| crystal | space group | case | theory | remark | association energy (isolated defects minus complex) for Fermi level at the host's own trapped hole's level [eV] |
|---|---|---|---|---|---|
| polar orthorhombic HfO2 | Pca21 | Al_Hf–Ti_Hf | HSE06 | the host may rearrange around Al_Hf–Ti_Hf(+1); the host may rearrange around Al_Hf(+1); the host may rearrange around Ti_Hf(+2) | 0.04 |